First-principles data

Q: What does r²SCAN, harmonic, at constant volume give for PdNiSi2 (space group Pmc21, No. 26)?
A: The CV(298 K) from r2SCAN harmonic phonons is 88.8 J/(mol K).

Task: estimate the r²SCAN, harmonic, at constant volume result for ZrMgLu3N5 (space group Cm, No. 8) (element: Mg).
Answer: CV(298 K) from r2SCAN harmonic phonons 200 J/(mol K)